Formula & Space group & Functional & Remark & Magnetic moment [μB/formula unit] \\
\hline
NiPrC₂ & #38 & HSE06 & other calculations of this phase find no net moment & 2.18 \\
SnRb & #134 & r2SCAN & - & 0.00 \\
MgHgSnSe4 & I-4 & r²SCAN+rVV10 & - & 0.00 \\
MnFeNi6 & P4/mmm & optB86b-vdW & - & 9.63 \\